First-principles data

revPBE predicts that huebnerite WMnO4 has a unit cell volume (12 atoms) of 144.1 Å³ and a volume per atom of 12.01 Å³. DFT-r2SCAN gives Rh4Sn3Sb (space group Pm) a unit cell volume (8 atoms) of 149.1 Å³. PET-OMat-S (machine-learned potential) predicts that akimotoite (MgSiO3) (space group No. 148) has a unit cell volume (hexagonal axes) of 272.1 Å³ and a number of formula units Z of 6. DFT (LDA) gives ZrSnTe4 (space group I-4) a unit cell volume of 423.4 Å³ and a number of atoms in the cell of 12. DFT-r2SCAN gives Ba2TaVS6 (space group C2/m) a unit cell volume of 925.2 Å³ and a number of formula units Z of 4. DFT (LDA) gives Tl2Ga2SSe3 (space group P3m1) a unit cell volume of 204.8 Å³ and a number of formula units Z of 1. mBEEF predicts that hexagonal Al3Zr2Hf2 (space group No. 191) has a unit cell volume (7 atoms) of 133.6 Å³. DFT-PBEsol predicts that SrRh2 (space group Fd-3m) has a unit cell volume (Z = 8) of 442.8 Å³. rVV10 predicts that WMoTe4 (space group P-6m2) has a unit cell volume of 159.6 Å³, a number of formula units Z of 1 and a volume per atom of 26.61 Å³. HISS predicts that PtTe (space group R3m) has a unit cell volume (hexagonal axes, Z = 9) of 395.8 Å³ and a volume per atom of 21.99 Å³. DFT-r2SCAN gives Hg2Pb2AsP2Sb (space group C2) (remark: doubtful: two programs disagree under PBEsol) a unit cell volume of 479.6 Å³ and a number of formula units Z of 2. DFT-r2SCAN gives Co5Ni3 (space group I-4m2) a unit cell volume (16 atoms) of 170.4 Å³ and a volume per atom of 10.65 Å³. r²SCAN+rVV10 gives vacancy-ordered double perovskite ZrCs2Br6 a unit cell volume (36 atoms) of 1255 Å³ and a volume per atom of 34.85 Å³. DFT-PBE predicts that orthorhombic CuCo (space group No. 67) has a unit cell volume of 92.45 Å³ and a number of atoms in the cell of 8. PET-OMat-S (machine-learned potential) gives hexagonal Ge3Si (space group No. 186) a unit cell volume of 182.9 Å³ and a number of formula units Z of 2. DFT-r2SCAN gives Ga3AlP3Sb (space group Cm) a unit cell volume of 356.1 Å³ and a number of formula units Z of 2. r²SCAN+rVV10 predicts that monoclinic OsTl2KBr8 (space group No. 10) has a unit cell volume of 392.8 Å³, a number of formula units Z of 1 and a volume per atom of 32.73 Å³. r²SCAN+D3(BJ)-ATM predicts that CaMgLa2 (space group P4/mmm) has a unit cell volume (Z = 1) of 140.0 Å³. DFT-PBE gives trigonal Sn2CuAu (space group No. 164) a unit cell volume (4 atoms) of 85.88 Å³ and a volume per atom of 21.47 Å³. DFT-r2SCAN predicts that tetragonal Sn2GeO4 (space group No. 135) has a unit cell volume (28 atoms) of 412.2 Å³ and a volume per atom of 14.72 Å³. rev-vdW-DF2 predicts that trigonal Mo2ZrHfN4 (space group No. 156) has a unit cell volume (8 atoms) of 105.8 Å³ and a volume per atom of 13.22 Å³. DFT-r2SCAN gives trigonal Cu3Ti2Hf2 (space group No. 156) a unit cell volume (7 atoms) of 110.5 Å³. DFT-PBEsol gives tetragonal Pt2ZnNb (space group No. 123) a unit cell volume (4 atoms) of 60.87 Å³. DFT-r2SCAN gives orthorhombic Lu2SrO4 (space group No. 62) a unit cell volume (28 atoms) of 389.5 Å³.